Simulation summary

crystal  symmetry  method  energy separation to the next conduction band at the CBM [eV]  minimum VB1–VB2 splitting over states near the VBM [eV]  hole effective mass in the lightest direction [m_e]  largest principal effective mass of holes [m_e]  abs(E_v↑ − E_v↓) [eV]  energy separation to the next band at the valence band maximum [eV]
ordered AlSb0.5As0.5  I-42d, no. 122  r²SCAN+rVV10  0.53  0.00  0.46  0.50  0.00  0.06